| formula | symmetry | functional | result |
|---|---|---|---|
| K3In3SnBr8 | R-3m | HSE06 | calculated smallest direct band-gap energy E_g,dir 3.37 eV; bandgap calculated with spin–orbit coupling (SOC) 3.23 eV; calculated E_g^dir (with SOC) 3.32 eV |
| C9H13NO2S | P21 | HSE06 | calculated smallest direct band-gap energy E_g,dir 5.03 eV; bandgap calculated with spin–orbit coupling (SOC) 5.03 eV |
| potassium vanadium molybdenum oxide K₃V₂MoO₈ | #164 | r2SCAN+U | calculated smallest direct band-gap energy E_g,dir 2.36 eV |
| cesium lithium cobalt bromide CsLiCoBr₄ | #11 | HSE06 | calculated smallest direct band-gap energy E_g,dir 3.71 eV |
| C₂₀H₁₈I₄N₄O₂ | #2 | HSE06 | calculated smallest direct band-gap energy E_g,dir 0.83 eV; bandgap calculated with spin–orbit coupling (SOC) 0.82 eV; calculated E_g^dir (with SOC) 0.82 eV |
| Rb3LiCu2Cl8 | C2/m | HSE06 | calculated smallest direct band-gap energy E_g,dir 2.21 eV |
| C₈H₁₄O₈ | #2 | HSE06 | calculated smallest direct band-gap energy E_g,dir 6.85 eV; bandgap calculated with spin–orbit coupling (SOC) 6.83 eV |
| potassium lithium indium fluoride KLiInF₅ | #15 | HSE06 | calculated smallest direct band-gap energy E_g,dir 7.45 eV; bandgap calculated with spin–orbit coupling (SOC) 7.44 eV |